compound, space group, method, remark, result
amorphous Zn0.6Ba0.4O/GaN heterojunction, -, r2SCAN with hybrid band edges, a learned potential made the glass, valence band offset (barrier for holes) 0.292 eV
Pd5SiAs, P4/mmm, r2SCAN, -, minimum optical phonon frequency ω_min at the Γ point (imaginary modes negative) 80.25 1/cm
chalcopyrite CuGaS2, -, r2SCAN, -, decomposition energy for release of solid S 1.25 eV per S atom; mass fraction released as S in the first step 21.7 %
PuPO4 monazite, -, r2SCAN, -, volume per atom 12.3 Å^3/atom